Simulation summary

LiMgPtSb in F-43m by r2SCAN => unit-cell volume (16 atoms) 272.2 Å³, volume per atom 17.01 Å³
SrCaAu2Zn in Imm2 by r2SCAN => unit-cell volume (10 atoms) 245.0 Å³
YHgGa₂Al in F222, #22 by HSE06 => unit-cell volume 402.4 Å³, number of formula units Z 4, volume per atom 20.12 Å³
Cu₄Si₂Te₃Se₃ in P1, #1 by r2SCAN => unit-cell volume 279.2 Å³, number of formula units Z 1
WZrSe₄ in Pmn2₁, #31 by rev-vdW-DF2 => unit-cell volume (Z = 2) 269.6 Å³
Ca₂TiSiSe₂O₁₂ in C2, #5 by r2SCAN => unit-cell volume 415.4 Å³, number of formula units Z 2
WNiRu in P2₁/m, #11 by r2SCAN => unit-cell volume 159.4 Å³, number of formula units Z 4, volume per atom 13.28 Å³
ScLaSe₃ in P2₁/m, #11 by SevenNet-l3i5 (machine-learned potential) => unit-cell volume 275.8 Å³, number of atoms in the cell 10, volume per atom 27.58 Å³
HfPtS4 in P2/m by PBE+D3(BJ) => unit-cell volume (Z = 1) 118.5 Å³, volume per atom 19.74 Å³
HfTi2Os3 in P-3m1 by r2SCAN => unit-cell volume 92.88 Å³, number of atoms in the cell 6, volume per atom 15.48 Å³
HgIn₂S₂ in P3̄m1, #164 by r²SCAN+rVV10 => unit-cell volume (10 atoms) 276.3 Å³
cubic rubidium selenide by PBEsol => unit-cell volume (Z = 4) 503.8 Å³
Ag₂AlBS₄ in C2, #5 by PBEsol => unit-cell volume 289.8 Å³, number of atoms in the cell 16
PbGe4SiN8 in R3m by PET-OMat-S (machine-learned potential) => unit-cell volume (hexagonal axes, Z = 3) 455.5 Å³, volume per atom 10.85 Å³
RhCo₂ in Fd3̄m, #227 by PBEsol => unit-cell volume 281.0 Å³, number of formula units Z 8
C5H9N3O2 in P21/c by r²SCAN+rVV10 => unit-cell volume 649.8 Å³, number of atoms in the cell 76